Calculated properties

crystal	symmetry	system	method	remark	result
zinc oxysulfate	P21/m	V_Zn, Wyckoff position 2e at (0.37, 0.25, 0.26)	r2SCAN with HSE06 band edges	further charges may be stable	E(-/2-) - E_VBM 2.34 eV; E_CBM - E(-/2-) 3.28 eV
wurtzite AlN	P63mc	S on N's site next to S on N's site	PBE0	-	E(2+/+) - E_VBM 5.16 eV; E(+/0) - E_VBM 5.46 eV; E(0/-) - E_VBM 5.95 eV
SrBi2O6	P-31m	V_Bi	HSE06	-	E(3+/2+) - E_VBM 1.02 eV; E_CBM - E(3+/2+) 1.75 eV
double perovskite Ba2DySbO6	-	W_Sb	r2SCAN with HSE06 band edges	further charges may be stable; 4f levels left out	E(0/-) - E_VBM 4.50 eV
stannite copper zinc silicon sulfide	-	Cu_Zn	r2SCAN with HSE06 band edges	-	E(0/-) - E_VBM 0.80 eV; E_CBM - E(0/-) 1.74 eV
alpha-iron tetraphosphide	-	Ge_P, Wyckoff position 4e at (0.07, 0.72, 0.86)	r2SCAN with HSE06 band edges	-	E(0/-) - E_VBM 0.81 eV; E_CBM - E(0/-) 1.23 eV
BiSbTe3	P2/m	F_Te, Wyckoff position 1e at (0.5, 0.5, 0)	HSE06	-	E(+/-) - E_VBM 0.50 eV; E_CBM - E(+/-) 0.15 eV
Ga3AlN4	Cm	Al vacancy	HSE06	-	E(0/-) - E_VBM 1.74 eV; E_CBM - E(0/-) 1.99 eV; E(-/2-) - E_VBM 1.87 eV; E_CBM - E(-/2-) 1.86 eV; E(2-/3-) - E_VBM 2.48 eV; E_CBM - E(2-/3-) 1.25 eV
YPS	Pnma	Br_S, Wyckoff 4c, x = 0.49, y = 0.25, z = 0.69	HSE06	-	E(+/0) - E_VBM 0.89 eV; E_CBM - E(+/0) 0.01 eV
RbGe3As3	Pnma	C_As, Wyckoff 4c, x = 0.04, y = 0.25, z = 0.87	HSE06	-	E(0/-) - E_VBM 0.06 eV; E_CBM - E(0/-) 1.16 eV
MgCuP	Pnma	S_P	r2SCAN with HSE06 band edges	further charges may be stable	E(+/0) - E_VBM 0.48 eV; E_CBM - E(+/0) 0.01 eV
CaSnF6	R-3	O_F	HSE06	-	E(2+/+) - E_VBM 0.41 eV; E_CBM - E(2+/+) 7.73 eV; E(+/0) - E_VBM 2.01 eV; E_CBM - E(+/0) 6.13 eV; E(0/-) - E_VBM 5.08 eV; E_CBM - E(0/-) 3.07 eV
W2MoSe2S4	P-6m2	Nb_W	r2SCAN+rVV10 with HSE06 band edges	-	E(0/-) - E_VBM 0.11 eV; E_CBM - E(0/-) 1.37 eV
monoclinic zirconium dioxide	-	Al_Zr-Ga_Zr pair	HSE06	-	E(0/2-) - E_VBM 1.66 eV; E_CBM - E(0/2-) 3.55 eV
Ba3(VO)2(PO4)4	P-1	K_Ba, 2i site at (0.42, 0.79, 0.41)	HSE06	further charges may be stable	E(0/-) - E_VBM 0.65 eV; E_CBM - E(0/-) 2.56 eV
Hf2N2S	P-3m1	S vacancy	r2SCAN with HSE06 band edges	further charges may be stable	E(2+/+) - E_VBM 1.21 eV; E_CBM - E(2+/+) 0.56 eV; E(+/0) - E_VBM 1.54 eV; E_CBM - E(+/0) 0.23 eV